Computed values

When CaGaLaMg (space group F4̄3m) is calculated with r2SCAN, the interband ε2 at 3 eV is 5.7 and the interband ε2 at 5 eV is 4.9.
We ran r2SCAN on CuNiSb₂ (space group P3̄m1) and found that its interband ε2 at 0.5 eV is 42, its interband ε2 at 0.75 eV is 37, its interband ε2 at 1 eV is 49, its interband ε2 at 1.25 eV is 49, its interband ε2 at 1.5 eV is 36 and its interband ε2 at 2 eV is 19.
When GaHf₄Zn₃ (space group Pmm2) is calculated with r2SCAN, the interband ε2 at 3 eV is 8.8 and the interband ε2 at 5 eV is 11.
When AuHfRhZn (space group I4̄m2) is calculated with r2SCAN, the interband ε2 at 0.5 eV is 53, the interband ε2 at 0.75 eV is 36, the interband ε2 at 1 eV is 31, the interband ε2 at 1.25 eV is 30, the interband ε2 at 1.5 eV is 28 and the interband ε2 at 2 eV is 26.
When ordered Hf₀.₅Zr₀.₅Pd₂In (space group P6̄m2) is calculated with r2SCAN, the interband ε2 at 0.5 eV is 34, the interband ε2 at 0.75 eV is 36, the interband ε2 at 1 eV is 20, the interband ε2 at 1.25 eV is 14, the interband ε2 at 1.5 eV is 8.1 and the interband ε2 at 2 eV is 9.9.
We ran r2SCAN+rVV10 on Y6PTe3S2 (space group C2/m) and found that its interband ε2 at 0.5 eV is 46, its interband ε2 at 0.75 eV is 43, its interband ε2 at 1 eV is 12, its interband ε2 at 1.25 eV is 5.6, its interband ε2 at 1.5 eV is 5.4 and its interband ε2 at 2 eV is 13.
We ran r2SCAN on Au₄Ba₂Ga₃Sb (space group P4̄m2) and found that its interband ε2 at 3 eV is 7.9 and its interband ε2 at 5 eV is 6.5.
We ran r2SCAN on Ga₂MgPt₂Zn₂ (space group R3̄m) and found that its interband ε2 at 0.5 eV is 40, its interband ε2 at 0.75 eV is 55, its interband ε2 at 1 eV is 38, its interband ε2 at 1.25 eV is 26, its interband ε2 at 1.5 eV is 18 and its interband ε2 at 2 eV is 7.8.
We ran r2SCAN on Ba₂Cu₂Pd (space group C2/m) and found that its interband ε2 at 3 eV is 9.6 and its interband ε2 at 5 eV is 3.5.
When Ge₄Ir₅Sr₂ (space group Fmmm) is calculated with r2SCAN, the interband ε2 at 3 eV is 8.6 and the interband ε2 at 5 eV is 6.3.
We ran r2SCAN on LaPd₁₂ (space group I4/mmm) and found that its interband ε2 at 0.5 eV is 107, its interband ε2 at 0.75 eV is 65, its interband ε2 at 1 eV is 39, its interband ε2 at 1.25 eV is 32, its interband ε2 at 1.5 eV is 28 and its interband ε2 at 2 eV is 19.
We ran r2SCAN on MgNiAl3 (space group Pnma) and found that its interband ε2 at 3 eV is 16 and its interband ε2 at 5 eV is 5.3.
When Ag₃Pd₂Sr (space group P6/mmm) is calculated with r2SCAN, the interband ε2 at 0.5 eV is 28, the interband ε2 at 0.75 eV is 33, the interband ε2 at 1 eV is 28, the interband ε2 at 1.25 eV is 17, the interband ε2 at 1.5 eV is 14 and the interband ε2 at 2 eV is 8.6.
We ran r2SCAN on AgAl₂Au₆ (space group C2/m) and found that its interband ε2 at 0.5 eV is 90, its interband ε2 at 0.75 eV is 71, its interband ε2 at 1 eV is 55, its interband ε2 at 1.25 eV is 40, its interband ε2 at 1.5 eV is 27 and its interband ε2 at 2 eV is 14.
When Dy₅Ni₂Sb (space group I4/mcm) is calculated with r2SCAN, the interband ε2 at 3 eV is 11 and the interband ε2 at 5 eV is 7.1.
When LaMn₂Rh₃ (space group P6/mmm) is calculated with r2SCAN, the interband ε2 at 3 eV is 15 and the interband ε2 at 5 eV is 7.4.
When CaCu₆Ga₄ (space group P6̄m2) is calculated with r2SCAN, the interband ε2 at 0.5 eV is 105, the interband ε2 at 0.75 eV is 67, the interband ε2 at 1 eV is 43, the interband ε2 at 1.25 eV is 27, the interband ε2 at 1.5 eV is 18 and the interband ε2 at 2 eV is 13.
When B₂Ca₃Pt₇ (space group R3̄m) is calculated with r2SCAN, the interband ε2 at 3 eV is 9.9 and the interband ε2 at 5 eV is 5.7.
When C₃N₃S₂Ti₈ (space group P3̄m1) is calculated with r2SCAN, the interband ε2 at 3 eV is 12 and the interband ε2 at 5 eV is 9.6.
When Bi₂CLa₂Sc₂ (space group I4/mmm) is calculated with r2SCAN+rVV10, the interband ε2 at 3 eV is 12 and the interband ε2 at 5 eV is 10.
We ran r2SCAN on La₂NiZn (space group P2₁/m) and found that its interband ε2 at 0.5 eV is 78, its interband ε2 at 0.75 eV is 56, its interband ε2 at 1 eV is 47, its interband ε2 at 1.25 eV is 34, its interband ε2 at 1.5 eV is 25 and its interband ε2 at 2 eV is 16.
We ran r2SCAN on CoSc₈Zn₃ (space group P6₃mc) and found that its interband ε2 at 3 eV is 13 and its interband ε2 at 5 eV is 4.8.
When NiYZn₃ (space group P2₁/m) is calculated with r2SCAN, the interband ε2 at 0.5 eV is 110, the interband ε2 at 0.75 eV is 65, the interband ε2 at 1 eV is 42, the interband ε2 at 1.25 eV is 30, the interband ε2 at 1.5 eV is 20 and the interband ε2 at 2 eV is 13.
When Ni2PtCu (space group Cmmm) is calculated with r2SCAN, the interband ε2 at 3 eV is 11 and the interband ε2 at 5 eV is 5.0.